Task: estimate the DFT (r2SCAN) result for cristobalite-like BPO4 (+2% biaxial strain in the (100) plane) (remark: doubtful).
Answer: minimum first-shell distance around P 1.529 Å and longest P bond length in the first coordination shell 1.531 Å